Calculated properties

formula	symmetry	case	functional	remark	result
monoclinic InGaBAlSb4	#6	-	r²SCAN	-	lowest optical phonon at the zone centre (negative if imaginary) 37.23 cm⁻¹
BaRh2B2	I4/mmm	electrons	r2SCAN with spin–orbit coupling	The undoped crystal's own electrons and holes change the coefficient by 10 μV/K or more up to 10²¹ per cm³ at 300 K, up to 10²¹ at 600 K and up to 10²¹ at 900 K, and the second set's often at heavier doping and lower temperature too. Those values, of which some even have their sign reversed, hang on the overlap, and on giving electrons and holes the same relaxation time. r2SCAN can close a real gap	Seebeck coefficient at 900 K (doping 1e+18 per cm³) 16 μV/K; Seebeck coefficient at 900 K (doping 1e+19 per cm³) 16 μV/K; Seebeck coefficient at 900 K (doping 1e+20 per cm³) 15 μV/K; Seebeck coefficient at 900 K (doping 1e+21 per cm³) 3 μV/K